First-principles data

HfNb2C3 (space group P-3m1) / r2SCAN (remark: metallic, and in good metals electrons carry most of the heat) / electronic part of the thermal conductivity at 300 K derived from the electrical resistivity via the W–F law 26 W m⁻¹ K⁻¹ / Pugh's ductility index (B/G) 1.37 / longitudinal sound velocity 7.75 km/s / transverse elastic wave velocity v_t 4.72 km/s / average sound speed v_avg 5.21 km/s / Θ_D 684 K / minimum phonon thermal conductivity 1.9 W m⁻¹ K⁻¹
Ti3TaAl2N2 (space group P3m1) / r2SCAN (remark: metallic, and in good metals electrons carry most of the heat) / electronic part of the thermal conductivity at 300 K derived from the electrical resistivity via the W–F law 29 W m⁻¹ K⁻¹ / Pugh's ductility index (B/G) 1.44 / longitudinal sound velocity 7.42 km/s / transverse elastic wave velocity v_t 4.46 km/s / average sound speed v_avg 4.93 km/s / Θ_D 621 K / minimum phonon thermal conductivity 1.6 W m⁻¹ K⁻¹
SrZn2GaGe (space group I4mm) / r2SCAN (remark: metallic, and in good metals electrons carry most of the heat) / electronic part of the thermal conductivity at 300 K derived from the electrical resistivity via the W–F law 45 W m⁻¹ K⁻¹ / Pugh's ductility index (B/G) 1.34 / longitudinal sound velocity 4.58 km/s / transverse elastic wave velocity v_t 2.80 km/s / average sound speed v_avg 3.09 km/s / Θ_D 339 K / minimum phonon thermal conductivity 0.77 W m⁻¹ K⁻¹
YRu2P2 (space group I4/mmm) / r2SCAN (remark: metallic, and in good metals electrons carry most of the heat) / electronic part of the thermal conductivity at 300 K derived from the electrical resistivity via the W–F law 35 W m⁻¹ K⁻¹ / Pugh's ductility index (B/G) 1.59 / longitudinal sound velocity 6.46 km/s / transverse elastic wave velocity v_t 3.77 km/s / average sound speed v_avg 4.19 km/s / Θ_D 499 K / minimum phonon thermal conductivity 1.3 W m⁻¹ K⁻¹
ZrBe5 (space group P6/mmm) / r2SCAN (remark: metallic, and in good metals electrons carry most of the heat) / electronic part of the thermal conductivity at 300 K derived from the electrical resistivity via the W–F law 24 W m⁻¹ K⁻¹ / Pugh's ductility index (B/G) 1.14 / longitudinal sound velocity 8.79 km/s / transverse elastic wave velocity v_t 5.59 km/s / average sound speed v_avg 6.14 km/s / Θ_D 838 K / minimum phonon thermal conductivity 2.3 W m⁻¹ K⁻¹
Ca2Pt3Sb (space group R-3m) / r2SCAN (remark: metallic, and in good metals electrons carry most of the heat) / electronic part of the thermal conductivity at 300 K derived from the electrical resistivity via the W–F law 54 W m⁻¹ K⁻¹ / Pugh's ductility index (B/G) 2.31 / longitudinal sound velocity 4.20 km/s / transverse elastic wave velocity v_t 2.20 km/s / average sound speed v_avg 2.46 km/s / Θ_D 271 K / minimum phonon thermal conductivity 0.65 W m⁻¹ K⁻¹
SrAuAl3 (space group I4mm) / r2SCAN (remark: metallic, and in good metals electrons carry most of the heat) / electronic part of the thermal conductivity at 300 K derived from the electrical resistivity via the W–F law 57 W m⁻¹ K⁻¹ / Pugh's ductility index (B/G) 1.78 / longitudinal sound velocity 4.76 km/s / transverse elastic wave velocity v_t 2.70 km/s / average sound speed v_avg 3.00 km/s / Θ_D 322 K / minimum phonon thermal conductivity 0.73 W m⁻¹ K⁻¹
WRu3 (space group Pm-3m) / r2SCAN (remark: metallic, and in good metals electrons carry most of the heat) / electronic part of the thermal conductivity at 300 K derived from the electrical resistivity via the W–F law 65 W m⁻¹ K⁻¹ / Pugh's ductility index (B/G) 1.87 / longitudinal sound velocity 6.31 km/s / transverse elastic wave velocity v_t 3.53 km/s / average sound speed v_avg 3.93 km/s / Θ_D 484 K / minimum phonon thermal conductivity 1.3 W m⁻¹ K⁻¹
Pt3Ag5 (space group R-3m) / r2SCAN (remark: metallic, and in good metals electrons carry most of the heat) / electronic part of the thermal conductivity at 300 K derived from the electrical resistivity via the W–F law 130 W m⁻¹ K⁻¹ / Pugh's ductility index (B/G) 3.39 / longitudinal sound velocity 3.94 km/s / transverse elastic wave velocity v_t 1.81 km/s / average sound speed v_avg 2.04 km/s / Θ_D 240 K / minimum phonon thermal conductivity 0.65 W m⁻¹ K⁻¹
Ti3Mo3Ge2Si (space group P-62m) / r2SCAN (remark: metallic, and in good metals electrons carry most of the heat) / electronic part of the thermal conductivity at 300 K derived from the electrical resistivity via the W–F law 6.5 W m⁻¹ K⁻¹ / Pugh's ductility index (B/G) 2.28 / longitudinal sound velocity 6.36 km/s / transverse elastic wave velocity v_t 3.35 km/s / average sound speed v_avg 3.74 km/s / Θ_D 448 K / minimum phonon thermal conductivity 1.2 W m⁻¹ K⁻¹
Ti2TaSi2 (space group P4/mbm) / r2SCAN (remark: metallic, and in good metals electrons carry most of the heat) / electronic part of the thermal conductivity at 300 K derived from the electrical resistivity via the W–F law 40 W m⁻¹ K⁻¹ / Pugh's ductility index (B/G) 1.49 / longitudinal sound velocity 6.76 km/s / transverse elastic wave velocity v_t 4.02 km/s / average sound speed v_avg 4.45 km/s / Θ_D 535 K / minimum phonon thermal conductivity 1.3 W m⁻¹ K⁻¹
Nb5Mo3 (space group P4/mmm) / r2SCAN (remark: metallic, and in good metals electrons carry most of the heat) / electronic part of the thermal conductivity at 300 K derived from the electrical resistivity via the W–F law 98 W m⁻¹ K⁻¹ / Pugh's ductility index (B/G) 3.42 / longitudinal sound velocity 5.62 km/s / transverse elastic wave velocity v_t 2.58 km/s / average sound speed v_avg 2.91 km/s / Θ_D 336 K / minimum phonon thermal conductivity 0.91 W m⁻¹ K⁻¹